First-principles data

* MgCu6Zn5 (Cmmm): DFT (r2SCAN) resistivity–mean free path product along the worst axis 9.88 ×10⁻¹⁶ Ω m²
* ScAgGa2 intermetallic (Pnma): DFT (r2SCAN) resistivity–mean free path product along the worst axis 168 ×10⁻¹⁶ Ω m²
* CeNi9Si4 (cerium nickel silicide) (I4/mcm): DFT (r2SCAN) resistivity–mean free path product along the worst axis 23.5 ×10⁻¹⁶ Ω m²
* ordered SrHf0.5Zr0.5As2 (P2/m): DFT (r2SCAN) resistivity–mean free path product along the worst axis 118 ×10⁻¹⁶ Ω m²
* SrCaSi3 (strontium calcium silicide) (Cmcm): DFT (r2SCAN) resistivity–mean free path product along the worst axis 74.0 ×10⁻¹⁶ Ω m²
* ordered Zr2.5Ti0.5Zn2 (P4/mmm): DFT (r2SCAN) resistivity–mean free path product along the worst axis 38.1 ×10⁻¹⁶ Ω m²
* Mn2N (manganese nitride) (P4_2/mnm): DFT (r2SCAN) resistivity–mean free path product along the worst axis 32.8 ×10⁻¹⁶ Ω m²
* PrRh6Ge4 (praseodymium rhodium germanide) (P-6m2): DFT (r2SCAN) resistivity–mean free path product along the worst axis 25.7 ×10⁻¹⁶ Ω m²